Calculated properties

TiSb₂P₂ [Amm2]; PBEsol; cell volume V (10 atoms) 208.9 Å³; volume per atom 20.89 Å³
Pt3NiGe2Si2 [Pm]; PET-OMat-S (machine-learned potential); unit cell volume (8 atoms) 122.4 Å³
SrPdAl3 [I4mm]; LDA; unit cell volume (Z = 2) 200.2 Å³
FeSc₂Si₂ [C2/m]; PBEsol; cell volume V (Z = 4) 315.6 Å³
BaK₄Rb [P3̄m1]; revTPSS; unit cell volume 450.2 Å³; number of formula units Z 1
Cs2NaZnF6 [Fm-3m]; PET-MAD-S 1.6 (machine-learned potential); volume of the conventional unit cell 654.5 Å³; number of formula units Z 4; volume per atom 16.36 Å³
MgZn2Ir [Fm-3m]; PBEsol; volume of the unit cell (Z = 4) 228.4 Å³; volume per atom 14.28 Å³
ordered CdS₀.₅Te₀.₅ [P4̄m2]; Stillinger-Weber (force field); unit cell volume 116.5 Å³; number of atoms in the cell 4
Zn₅MgO₆ [P3m1]; PET-OMAD-S (machine-learned potential); volume of the unit cell 141.9 Å³; number of atoms in the cell 12
ordered Sn₀.₂₅Ge₀.₇₅ [P6̄m2]; GFN1-xTB (tight binding); cell volume 210.6 Å³; number of atoms in the cell 8
Ta₂Ti₄CN [P3̄m1]; PBE; cell volume (Z = 1) 113.9 Å³
RuPdGe [F4̄3m]; PBE; volume of the conventional unit cell 197.6 Å³; number of formula units Z 4; volume per atom 16.47 Å³
bismuth trisulfide [Pnma]; PBEsol; cell volume 465.0 Å³; number of atoms in the cell 20
ordered Sr₁.₅Ca₀.₅AuZn₃ [Pm]; r²SCAN; unit cell volume 276.0 Å³; number of atoms in the cell 12; volume per atom 23.00 Å³
ScZnCsSe₃ [Cmcm]; r²SCAN+rVV10; conventional cell volume 659.8 Å³; number of formula units Z 4
Na₂CsAs [Pmmn]; MACE-MPA-0 (machine-learned potential); cell volume V 271.8 Å³; number of atoms in the cell 8
BaNiF6 [R-3m]; r²SCAN+U; unit cell volume (hexagonal axes, Z = 3) 323.3 Å³; volume per atom 13.47 Å³
Ga₂ZnSiAs₄ [I4̄2m]; r²SCAN+D4; unit cell volume 349.5 Å³; number of atoms in the cell 16
ZnZr₂C [P6₃/mmc]; PET-MAD-S 1.6 (machine-learned potential); unit cell volume 135.0 Å³; number of atoms in the cell 8
HfV2C [Cmmm]; MACE-MPA-0 (machine-learned potential); volume of the conventional unit cell 111.2 Å³; number of formula units Z 2
AlSc₃N₄ [P4/mmm]; LDA; cell volume V 82.35 Å³; number of formula units Z 1
szomolnokite (FeSO₄·H₂O) [C2/c]; MS2; unit cell volume 368.6 Å³; number of atoms in the cell 36; volume per atom 10.24 Å³
dichromium pentoxide [Cmcm]; r²SCAN+U+rVV10; unit cell volume (Z = 4) 386.7 Å³
Ga₂InSb₃ [I4̄m2]; LDA; volume of the conventional unit cell (12 atoms) 354.2 Å³
thallium arsenic selenide [R3m]; vdW-DF-cx; unit cell volume (hexagonal axes) 589.9 Å³; number of atoms in the cell 21
Cs5NiO4 [P21/c]; r²SCAN+U; volume of the conventional unit cell 1168 Å³; number of atoms in the cell 40
CuAu-ordered AlGaAs₂; rev-vdW-DF2; volume of the unit cell 93.24 Å³; number of formula units Z 1
delta-SnAu; r²SCAN; conventional cell volume 92.00 Å³; number of formula units Z 2; volume per atom 23.00 Å³
CuCa₅ [P4/mmm]; LDA; volume of the unit cell 196.9 Å³; number of formula units Z 1
full-Heusler AlCo₂Mn; MACE-MPA-0 (machine-learned potential); unit cell volume 187.3 Å³; number of formula units Z 4; volume per atom 11.70 Å³
LiScC₂N₄ [C2/m]; HSE06; unit cell volume (Z = 2) 182.7 Å³
Sr [Fm-3m]; MS2; unit cell volume (4 atoms) 216.9 Å³; volume per atom 54.22 Å³